Calculated properties

formula  symmetry  method  result
Al$_2$Si$_8$C$_9$O  P2$_1$  r2SCAN+rVV10, for its lowest face  E$_{surf}$ 2.42 J/m²; ionization potential of the surface 5.23 eV
CaGaN  P4/nmm  r2SCAN+rVV10, for its lowest face  E$_{surf}$ 0.79 J/m²; Φ 3.41 eV